When KErTe2 [R-3m] (at 300 K) is calculated with r2SCAN+rVV10, the median phonon MFP for thermal transport is 18 nm, the thermal-conductivity-weighted median phonon group velocity is 1.4 km/s and the median lifetime of the phonons responsible for heat conduction is 13 ps.

We ran r2SCAN+rVV10 on AuAlTe [C2/m] (at a temperature of 300 K) and found that its median phonon MFP for thermal transport is 40 nm, its thermal-conductivity-weighted median phonon group velocity is 1.7 km/s and its median lifetime of the phonons responsible for heat conduction is 22 ps.

When RbSmP4O12 [C2/c] (at a temperature of 600 K) is calculated with r2SCAN, the median phonon MFP for thermal transport is 3.8 nm, the thermal-conductivity-weighted median phonon group velocity is 2.2 km/s and the median lifetime of the phonons responsible for heat conduction is 1.8 ps.

We ran r2SCAN+rVV10 on SrTe2 [I4/mcm] (at a temperature of 300 K) and found that its median phonon MFP for thermal transport is 14 nm, its thermal-conductivity-weighted median phonon group velocity is 1.7 km/s and its median lifetime of the phonons responsible for heat conduction is 8.5 ps.

When RbCr3S5 [C2/m] (at 600 K) is calculated with r2SCAN, the median phonon MFP for thermal transport is 9.4 nm, the thermal-conductivity-weighted median phonon group velocity is 2.6 km/s and the median lifetime of the phonons responsible for heat conduction is 3.9 ps.

When BiMnInO6 [P-31c] (at 300 K) is calculated with r2SCAN+U, the median phonon MFP for thermal transport is 73 nm, the thermal-conductivity-weighted median phonon group velocity is 2.9 km/s and the median lifetime of the phonons responsible for heat conduction is 23 ps.

We ran r2SCAN on CrON [C2/m] (at a temperature of 600 K) and found that its median phonon MFP for thermal transport is 19 nm, its thermal-conductivity-weighted median phonon group velocity is 5.1 km/s and its median lifetime of the phonons responsible for heat conduction is 3.5 ps.

We ran r2SCAN+rVV10 on MnMoSe4 [P-6m2] (at a temperature of 300 K) and found that its median phonon MFP for thermal transport is 120 nm, its thermal-conductivity-weighted median phonon group velocity is 2.6 km/s and its median lifetime of the phonons responsible for heat conduction is 36 ps.